Simulation summary

At the HSE06+SOC level, hole carriers in monoclinic ZnBeS2 in #8 shows an absolute Seebeck coefficient S(T = 900 K) at doping level N = 1e+18 cm⁻³ of 686 μV K⁻¹, an absolute Seebeck coefficient S(T = 900 K) at doping level N = 1e+19 cm⁻³ of 488 μV K⁻¹, an absolute Seebeck coefficient S(T = 900 K) at doping level N = 1e+20 cm⁻³ of 299 μV K⁻¹ and an absolute Seebeck coefficient S(T = 900 K) at doping level N = 1e+21 cm⁻³ of 148 μV K⁻¹.
At the revPBE level, tetragonal Na2ZnGe2Se6 in #140 shows an enthalpy of formation of -0.61 eV atom⁻¹.
According to r²SCAN+rVV10, cubic Cs2Si2Te2S3 in #198 has an enthalpy of formation of -0.93 eV atom⁻¹.
According to r²SCAN shifted to the HSE06 gap, tetragonal SrNiOS in #129 has a computed offset of the absorption onset above the band gap of 0.59 eV, a direct optical absorption onset E_onset at 10 μm⁻¹ of 4.08 eV, an optical absorption coefficient for vertical transitions at a wavelength of 589 nm of 0.00 per μm and a η_max of an ideal 0.5 μm thick solar cell (direct transitions only) of 4.5 %.